First-principles data

- YGa (space group Cmcm): revPBE conventional cell volume 197.0 Å³, number of atoms in the cell 8
- Y3GaC (space group Pm-3m): r²SCAN volume of the conventional unit cell 114.4 Å³, number of atoms in the cell 5
- VMn3P4O16 (space group Pm): PBE+U cell volume (24 atoms) 292.6 Å³
- NiWO4 (space group I41md): r2SCAN+U unit cell volume (Z = 4) 260.2 Å³, volume per atom 10.84 Å³
- Cs3Rb2I5 (space group C2/m): PET-MAD-S 1.6 (machine-learned potential) unit cell volume 1105 Å³, number of formula units Z 2, volume per atom 55.24 Å³
- CaZr2N3 (space group Immm): r²SCAN volume of the conventional unit cell 151.9 Å³, number of atoms in the cell 12
- Ca2LiGa3Al4 (space group P-4m2): r2SCAN+rVV10 volume of the conventional unit cell (Z = 1) 197.4 Å³
- La3Lu4Th4 (space group I4/mmm): r²SCAN volume of the conventional unit cell 709.3 Å³, number of formula units Z 2, volume per atom 32.24 Å³
- Li3AsSe4 (space group P-43m): DFT-LDA unit cell volume (Z = 1) 178.4 Å³
- Sr12RuGe3H6O4 (space group Im-3): r²SCAN cell volume V (Z = 2) 1036 Å³
- Y5Pt2Au (space group I4/mcm): r²SCAN conventional cell volume 793.9 Å³, number of formula units Z 4
- LiAu3O2 (space group R-3m): DFT-LDA conventional cell volume (hexagonal axes) 272.4 Å³, number of atoms in the cell 18
- SnHfO4 (space group Cmmm): PET-OMat-S (machine-learned potential) unit cell volume (Z = 2) 152.2 Å³
- antimony sulfide (space group C2/m): PET-OMAD-S+D3(BJ) (machine-learned potential) unit cell volume 436.2 Å³, number of atoms in the cell 20
- alpha-arsenic(II) sulfide: r2SCAN+rVV10 conventional cell volume (Z = 4) 799.7 Å³
- Pt2Cu (space group P-3m1): r²SCAN conventional cell volume (Z = 1) 42.60 Å³
- Be2BrF3 (space group C2): r²SCAN volume of the unit cell 192.5 Å³, number of atoms in the cell 12
- strontium hexafluoroplumbate (space group R-3): SG4 volume of the unit cell (hexagonal axes, 24 atoms) 521.1 Å³
- wurtzite BP (space group P63mc): PET-MAD-S 1.6 (machine-learned potential) conventional cell volume 46.87 Å³, number of formula units Z 2
- HfSn3S8 (space group R-3m): BLYP conventional cell volume (hexagonal axes, 36 atoms) 961.5 Å³
- ErPt7 (space group Fm-3m): r²SCAN unit-cell volume 513.9 Å³, number of formula units Z 4
- Ta4Nb4Mo (space group I4/mmm): GGA-PBEsol unit-cell volume 311.0 Å³, number of atoms in the cell 18, volume per atom 17.28 Å³
- Cu2HN (space group R3m): PBE+D3(BJ) unit cell volume (hexagonal axes, 12 atoms) 115.3 Å³
- Cd2MgZnTe4 (space group P-42m): PET-OMAD-S+D3(BJ) (machine-learned potential) unit-cell volume 249.2 Å³, number of atoms in the cell 8
- CoNiSi4 (space group P4/mmm): PET-OMat-S (machine-learned potential) volume of the unit cell 77.64 Å³, number of formula units Z 1
- Hf2Sn2S3Te3Se2 (space group Pm): r2SCAN+D3(BJ) conventional cell volume 329.8 Å³, number of formula units Z 1
- In4P3As (space group P-43m): PET-OMat-S+D3(BJ) (machine-learned potential) conventional cell volume 210.4 Å³, number of formula units Z 1
- antifluorite sodium selenide: r²SCAN conventional cell volume 311.8 Å³, number of formula units Z 4
- BiAsTe3 (space group P21/m): r2SCAN+rVV10 unit cell volume 328.4 Å³, number of atoms in the cell 10, volume per atom 32.84 Å³
- Zr2S (space group P-3m1): N12 cell volume (3 atoms) 58.74 Å³
- Fe14AlSn (space group Cmmm): r²SCAN unit cell volume (32 atoms) 398.1 Å³
- zirconium trisulfide (space group P21/m): GFN1-xTB (tight binding) (remark: doubtful: it relaxed to a cell whose proportions differ from the given one's by over 8%) unit cell volume 151.5 Å³, number of formula units Z 2